Formula & Space group & Method & Remark & Magnetic moment per formula unit [μB] \\
\hline
LaRuGa$_{2}$ & Cmcm & r2SCAN+rVV10 & - & 0.00 \\
sodium tetraiodoaluminate & I4$_{1}$/a & r2SCAN+rVV10 & - & 0.00 \\
Sc$_{4}$Ni$_{2}$C$_{5}$ & Pmm2 & DFT (r2SCAN) & - & 0.00 \\
CrPt$_{2}$Al$_{4}$ & R$\bar{3}$m & hybrid DFT (HSE06) & - & 0.00 \\
rubidium tungstate & C2/m & DFT (LDA) & - & 0.00 \\
Na$_{3}$Ni$_{3}$MnO$_{8}$ & R$\bar{3}$m & DFT (r2SCAN) & another spin order may be lower & 6.0 \\
Fe$_{3}$Co$_{3}$Ga$_{2}$ & Pmmm & DFT (r2SCAN) & - & 12.06 \\
Sc$_{6}$Sn$_{2}$O & Fm$\bar{3}$m & DFT (r2SCAN) & - & 4.48 \\
Cr$_{2}$SiMoC$_{4}$ & P3m1 & mBEEF & another spin order may be lower & 4.66 \\
LiTiC$_{2}$O$_{6}$ & R32 & DFT (LDA) & another spin order may be lower & 0.99 \\
HfTi$_{3}$C$_{4}$ & Pm$\bar{3}$m & DFT (r2SCAN) & - & 0.00 \\
La$_{5}$Co$_{2}$Ni & I4/mcm & DFT (r2SCAN) & - & 0.00 \\
Fe$_{7}$Co & Im$\bar{3}$m & LDA (VWN) & - & 17.27 \\
Ta$_{2}$BP & P6$_{3}$/mmc & DFT (r2SCAN) & - & 0.00 \\
monoclinic potassium tetrafluoroargentate(II) & - & DFT (r2SCAN) & the magnetic order is undecided & 1.00 \\
ZnSiSb2 & I-42d & HSE06+D3 & - & 0.00 \\
W$_{2}$FePt$_{9}$ & P4/mmm & DFT (r2SCAN) & another spin order may be lower & 2.02 \\
ScMgIn & I4mm & DFT (PBEsol) & the magnetic order is undecided & 0.00 \\
CoAg & Pm-3m & DFT (PBE) & another spin order may be lower & 1.70 \\
hafnium(IV) nitride & Pnma & r2SCAN+rVV10 & - & 0.00 \\
La3Cu3Bi4 & I-43d & DFT (r2SCAN) & - & 0.00 \\
Sb$_{16}$Te$_{3}$ & R$\bar{3}$m & r2SCAN+rVV10 & - & 0.00 \\
Ni$_{5}$Cd$_{2}$GeB$_{2}$ & P4/mbm & DFT (r2SCAN) & - & 0.00 \\
YBiCr$_{2}$O$_{6}$ & R3 & r2SCAN+U & - & 0.00 \\